At the r2SCAN level, Ag2HfCl2Br4 [C2/m] shows a formation enthalpy of -1.28 eV per atom. At the r2SCAN level, CrPd2Pt [P4/mmm] shows a ⟨V_Bader⟩(Cr) of 10.2 Å3, a ⟨V_Bader⟩(Pd) of 15.4 Å3 and a ⟨V_Bader⟩(Pt) of 18.2 Å3. At the r²SCAN+rVV10 level, PtCu2 [C2/m] shows a formation enthalpy of -0.14 eV per atom. At the r2SCAN level, hole self-trapping in beta-platinic oxide [Pnnm] (remark: no self-trapped carrier was found) shows a polaron self-trapping energy of 0.00 eV. According to HISS, CeIrSn3 [I4mm] has a density of states within about 0.2 eV of the Fermi energy of 0.231 states/eV per atom, a DOS spin polarization near E_F of -0.04 % and a largest local magnetic moment (spin contribution) of 1.011 μB. According to r²SCAN+rVV10, TlLa2CuS4 [Cmcm] has a Cu 3d orbital occupancy per atom of 9.7, an occupied Cu 3d band centre relative to the VBM of -1.72 eV, a S 3p orbital occupancy per atom of 4.7 and an occupied S 3p band centre relative to the VBM of -2.65 eV. At the r²SCAN+rVV10 level, C24H20Cl2CuN4O4 [P-1] shows a C 2p orbital occupancy per atom of 2.6, an occupied C 2p band centre relative to the VBM of -5.52 eV, an O 2p orbital occupancy per atom of 4.8, an occupied O 2p band centre relative to the VBM of -4.02 eV, a Cl 3p orbital occupancy per atom of 5.7 and an occupied Cl 3p band centre relative to the VBM of -1.31 eV. According to r2SCAN, ZrW2 in contact with Ge (111) has a γ_int of 0.24 J/m².